Simulation summary

Q: What does r2SCAN + spin-orbit coupling give for p-type conduction in zinc hexafluorogermanate (ZnGeF6) (R-3, #148) (remark: The holes are so heavy that they may hop rather than move in bands, which the calculation assumes)?
A: The thermopower S with 1e+18 carriers/cm³ at room temperature is 869 uV/K, the thermopower S with 1e+19 carriers/cm³ at room temperature is 671 uV/K, the thermopower S with 1e+20 carriers/cm³ at room temperature is 472 uV/K and the thermopower S with 1e+21 carriers/cm³ at room temperature is 275 uV/K.